SrPdP (P6_3/mmc) by r²SCAN → density of states N(E) averaged over approximately EF ± 0.2 eV 0.527 states/eV per atom